At the r2SCAN level, NbPd2Pt in I4/mmm shows an electric field gradient V<sub>zz</sub> at Nb of -0.44 ×10²¹ V/m², an EFG asymmetry parameter η at the Nb site of 0.00, a magnitude of C<sub>Q</sub>(Nb) of 3.39 MHz, a maximum niobium nuclear quadrupole resonance (NQR) frequency of 0.565 MHz, an electric field gradient V<sub>zz</sub> at Pd of 1.52 ×10²¹ V/m² and an EFG asymmetry parameter η at the Pd site of 0.00.
At the r²SCAN+rVV10 level, CuLaCa<sub>2</sub>Se<sub>4</sub> in Cmcm, #63 shows an electric field gradient V<sub>zz</sub> at Ca of 0.69 ×10²¹ V/m², an EFG asymmetry parameter η at the Ca site of 0.35, a magnitude of C<sub>Q</sub>(Ca) of 0.676 MHz, a maximum calcium nuclear quadrupole resonance (NQR) frequency of 0.143 MHz, an electric field gradient V<sub>zz</sub> at La of -9.22 ×10²¹ V/m² and an EFG asymmetry parameter η at the La site of 0.58.